C2H4N3O4PZn [Pca21] / r²SCAN+rVV10 / hole DOS effective mass 8.5 m0 / effective density of states for holes at T = 300 K 6.2e+20 cm^-3 / energy separation between the two highest valence bands 0.00 eV